Calculated properties

Compound, Space group, Functional, Result
Mg2PdH6, Fm-3m, DFT (r2SCAN), cell volume 287.3 Å³; number of atoms in the cell 36; volume per atom 7.980 Å³
NaLiHfWO6, R3, PET-OMat-S (machine-learned potential), "volume of the conventional unit cell (hexagonal axes, 30 atoms) 355.6 Å³"
gamma-sodium tetrafluoroberyllate, Pnma, DFT (r2SCAN), unit cell volume 343.3 Å³; number of atoms in the cell 28
FeNiPt8, P2/m, EAM (force field), volume of the conventional unit cell 141.7 Å³; number of formula units Z 1